Simulation summary

[PET-OMat-S (machine-learned potential)] Ti₂Si [I4/mcm, No. 140]: unit cell volume (Z = 4) = 187.4 Å³
[r2SCAN+D3(BJ)-ATM+SOC] TaZrLa₂Ge₂ [Immm, No. 71]: cell volume V = 289.6 Å³, number of atoms in the cell = 12
[r2SCAN+U] TiNi₂Li₂O₅ [C2, No. 5]: unit cell volume (Z = 6) = 530.4 Å³
[r2SCAN+rVV10] AlGaBaS₄ [P4/nbm, No. 125]: volume of the conventional unit cell (Z = 2) = 355.5 Å³, volume per atom = 25.39 Å³
[r²SCAN] PdPtTi₄ [P4/mmm, No. 123]: unit-cell volume = 95.42 Å³, number of atoms in the cell = 6
[r²SCAN] BaSrPtSi [R3m]: unit cell volume (hexagonal axes, 12 atoms) = 420.7 Å³, volume per atom = 35.06 Å³
[r2SCAN+rVV10] CsCrSnS4 [Pm]: unit-cell volume (7 atoms) = 186.7 Å³
[r2SCAN+rVV10] OsThCl [P4/nmm, No. 129]: unit cell volume (Z = 2) = 138.1 Å³